DFT results

Within r2SCAN shifted to the HSE06 gap + spin-orbit coupling, monoclinic Bi2(SeO3)3 (P21/c, monoclinic) is found to have a refractive index at 589 nm approximately along c* of 2.13, a principal refractive index at 589 nm (5° from a) of 2.16 and an index of refraction for b-polarized light (589 nm) of 2.17.
Within GGA-PBEsol, orthorhombic Sc5GaN6 (Pmmm, orthorhombic) (remark: doubtful: the gap is so narrow that the bands may be inverted) is found to have an electron effective mass of 0.19 mₑ.
Within r2SCAN + spin-orbit coupling, electrons in the conduction band of monoclinic Cu2HgSiSe3S (Cm, monoclinic) (remark: The undoped crystal's own electrons and holes change the coefficient by 10 μV/K or more up to 10¹⁸ per cm³ at 600 K and up to 10¹⁹ at 900 K, and the second set's often at heavier doping and lower temperature too. Those values hang on the gap, and on giving electrons and holes the same relaxation time. r2SCAN usually makes a gap too narrow. HSE06 gives these bands a gap of 1.05 eV) is found to have a thermopower S with 1e+18 carriers/cm³ at 600 K of -251 uV/K, a thermopower S with 1e+19 carriers/cm³ at 600 K of -152 uV/K and a thermopower S with 1e+20 carriers/cm³ at 600 K of -100 uV/K.
rhombohedral YAu4Sn2 (R-3m, rhombohedral) was studied in r²SCAN, where its yttrium 4d density of states at the Fermi energy per eV per yttrium atom equals 0.81, its gold 5d density of states at the Fermi energy per eV per gold atom equals 0.11, its tin 5s density of states at the Fermi energy per eV per tin atom equals 0.054 and its tin 5p density of states at the Fermi energy per eV per tin atom equals 0.58.
Within r2SCAN+rVV10 shifted to the HSE06 gap, tetragonal Tl4HgCl4 (I4/m, tetragonal) is found to have a theoretical absorption threshold measured from the band-gap energy of 0.11 eV, a direct absorption edge (α = 10 μm⁻¹) of 3.25 eV, a direct absorption coefficient at 589 nm of 0.00 per μm and a theoretical maximum power conversion efficiency of a 0.5 μm thick solar cell from direct absorption of 7.5 %.
Within r2SCAN+U, monoclinic HfV2F8 (C2/m, monoclinic) is found to have an electron occupation of the 5d subshell per hafnium atom of 1.4, an occupied Hf 5d band centre relative to the VBM of -7.56 eV, an electron occupation of the 3d subshell per vanadium atom of 3.4, an occupied V 3d band centre relative to the VBM of -0.80 eV, an electron occupation of the 2p subshell per fluorine atom of 5.6 and an occupied F 2p band centre relative to the VBM of -6.40 eV.
Within r²SCAN, hexagonal LuGaO3 (P63cm, hexagonal) is found to have an ordinary index of refraction no (E ⊥ c) of 1.990 and a n (E ∥ c) of 1.996.
Within HSE06, trigonal KNaRhCl6 (P312, trigonal) is found to have a maximum absolute local magnetic moment on Rh (atomic-sphere integration) of 0.67 Bohr magnetons.
orthorhombic P2O5(100) grown on hexagonal CdS(11-20) was studied in r2SCAN+rVV10, where its ideal work of separation (W_sep) equals 0.141 J m⁻², its minimum distance across the interface d_min equals 2.60 Å and its interfacial dipole energy equals -0.305 eV.
Y2MgZn3 (P-3m1) was studied in r²SCAN, where its average volume per atom equals 20.7 Å^3/atom.
tetragonal CaIr2Ge2 (P4/nmm, tetragonal) was studied in r²SCAN, where its enthalpy of formation equals -0.69 eV per atom.
Within r2SCAN+rVV10, La16.5Hf9.9Si7.3Al2.9O63.4 glass (remark: a learned potential made the glass) is found to have a gravimetric density of 6.136 g cm⁻³, an E-modulus of 93.913 GPa, a mean coordination of the cations of 5.928, a bond length (mean) of 2.235 Å and a per-atom formation energy of -3.589 eV per atom.